C11 Co2 Ni1 Ti9 V2 in P4/mmm by r²SCAN -> E_compound − E_competing phases 52 meV/atom, density of states at the Fermi energy 0.31 per eV per atom